Q: What does r2SCAN, quasi-harmonic to first order, at constant pressure, with the electrons' part, if any give for Sc3TiCo4 [Im-3m]?
A: The Cp(300 K) from r2SCAN is 188.8 J/(mol K).